{"compound": "tetragonal Tb2Au2In", "space_group": "P4/mbm", "method": "r2SCAN meta-GGA", "Tc for a Coulomb pseudopotential of 0.10 with 4f moments neglected [K]": 1.5, "Tc for a Coulomb pseudopotential of 0.16 with 4f moments neglected [K]": 0.62}